DFT results

Be2SeS in Cmmm | SCAN | unit cell volume: 263.7 Å³ | number of formula units Z: 4 | volume per atom: 16.48 Å³
LiInO2 in P4/mmm | DFT-PBEsol | unit cell volume (4 atoms): 41.65 Å³
Cs₂Rb₂OIBr in I4mm | DFT-r2SCAN | unit cell volume: 580.3 Å³ | number of atoms in the cell: 14
Nb₃WMo₄ intermetallic in P4/mmm | DFT-PBEsol | cell volume: 128.8 Å³ | number of atoms in the cell: 8
chalcopyrite ZnSiAs₂ in I4̄2d | DFT-PBEsol | cell volume V: 340.7 Å³ | number of atoms in the cell: 16
In₂AlPAs₂ in Pm | PET-OMAD-S (machine-learned potential) | unit cell volume (12 atoms): 305.2 Å³ | volume per atom: 25.43 Å³
MgO2 in P42/mnm | DFT-PBE | volume of the conventional unit cell: 70.65 Å³ | number of formula units Z: 2
AgInTe2 in I-42d | DFT (LDA) | unit-cell volume (16 atoms): 512.2 Å³ | volume per atom: 32.02 Å³